First-principles data

| formula | symmetry | system | theory | remark | result |
|---|---|---|---|---|---|
| CaBa$_3$Ge$_2$ | Ibam, No. 72 | - | HSE06 | - | calculated band gap 0.33 eV |
| Zr$_2$Am$_2$O$_7$ | Fd$\bar{3}$m, No. 227 | - | r2SCAN | - | field gradient Vzz (Zr) 14.3 ×10²¹ V/m²; field gradient's asymmetry (Zr) 0.00; quadrupole coupling size (Zr) 60.7 MHz; highest NQR line (Zr) 18.2 MHz |
| PdRh$_2$Mg$_8$ | C2/m, No. 12 | (112) surface, Mg-terminated, with Mg$_6$Rh$_2$Pd beneath | r2SCAN | - | tensile surface stress averaged over directions 0.9 N/m |
| monoclinic HfO$_2$ | - | strontium on the hafnium site | PBE0 | the host may rearrange around Sr_Hf(0) | transition level above valence band (0/-2) 1.59 eV |